Crystal	Space group	Theory	Remark	Magnetic moment per formula unit [μB]
Sr5CaRu3H18	Imm2	DFT (r2SCAN)	-	0.00
NaSbTeO6	P312	DFT (r2SCAN)	-	0.00
orthorhombic Ni2RhGe3	#65	DFT (r2SCAN)	-	0.00
tetragonal Cs2AuMnBr6	#139	r2SCAN+SOC	-	4.01
Ba5Ti4O11(O2)2	C2/m	r2SCAN+rVV10	-	0.00
hexagonal MoCo7	#187	HSE12s	doubtful: the cell isn't fully relaxed; another spin order may be lower	15.74
orthorhombic Mn2OSe	#43	r2SCAN50	-	0.00
tetragonal V2NiCu	#139	DFT (r2SCAN)	-	0.00
hexagonal Ni2P	#189	revPBE+D3	-	0.00
orthorhombic Ca2Ge	-	r2SCAN+rVV10	-	0.00
tetragonal Y3Si6N11	#100	hybrid DFT (HSE06)	-	0.00
orthorhombic NiIrPS3	#31	r2SCAN+rVV10	-	0.00